Calculated properties

| compound | symmetry | theory | result |
|---|---|---|---|
| trigonal Y$_{6}$MgSi$_{2}$S$_{14}$ | P3 | r²SCAN | powder SHG coefficient 1.72 pm/V; largest second-harmonic generation d coefficient for all-parallel polarisations 3.86 pm/V; Miller's ratio 0.011 pm/V |
| MnPd2Ag | P4/mmm | r²SCAN | volume-normalized absorption cross section of a small nanosphere in water (400–700 nm) 14 μm²/μm³; volume-normalized absorption cross section of a small nanosphere in water (700–1350 nm) 6.8 μm²/μm³ |